Calculated properties

## triclinic Bi3O2(AsO4)2 (P-1, #2)
r²SCAN results
energy above hull: 59 meV/atom
cohesive energy: 4.04 eV/atom
density: 7.42 g/cm³
formation energy with spin-orbit coupling: -1.204 eV/atom

## orthorhombic HgZn2 (Cmcm, #63)
r2SCAN+rVV10 results
formation energy: 0.08 eV/atom

## Sr5Si3/Si(001) contact, with interfacial As
r2SCAN with HSE06 band edges results
remark: this method failed its lab check
electron barrier: 0.32 eV
hole barrier: 0.80 eV

## hexagonal SrSb2O6 (P6_3/mcm, #193), at 600 K
r²SCAN results
median speed (heat carriers along the worst direction): 1.8 km/s
median lifetime (heat carriers along the worst direction): 8.0 ps

## Hf3PdAu2Al3 (P-62m)
r²SCAN results
electrons per atom (filled shells, Hf 5d): 3.0
band centre from the Fermi level (filled shells, Hf 5d): -2.50 eV
electrons per atom (filled shells, Pd 4d): 9.2
band centre from the Fermi level (filled shells, Pd 4d): -4.42 eV
electrons per atom (filled shells, Au 5d): 9.4
band centre from the Fermi level (filled shells, Au 5d): -5.92 eV

## rhombohedral ordered In0.75Ga0.25Se (R3m, #160), -0.8% uniaxial strain along [11-20]
r2SCAN+D3(BJ) results
lowest optical phonon at the zone centre (negative if imaginary): 16.86 cm⁻¹

## orthorhombic CrAlB (Cmcm, #63)
r²SCAN results
unscreened plasma energy of free electrons: 1.99 eV
least unscreened plasma energy over polarisations: 1.24 eV
lowest plasmon: 22.04 eV
sunlight absorbed by an opaque piece: 50 %
daylight through a 10 nm film: 20 %
width of hyperbolic range: 0.00 eV

## hexagonal ZrRu3B2 (P6/mmm, #191)
r²SCAN results
volume: 12.6 Å³/atom